monoclinic CuHg2InSe4 (space group Cm) by r²SCAN+rVV10 => unit cell volume (16 atoms) 423.0 Å³, volume per atom 26.44 Å³
trigonal ZnGeN2 (space group P3m1) by PBEsol => unit cell volume 46.08 Å³, number of atoms in the cell 4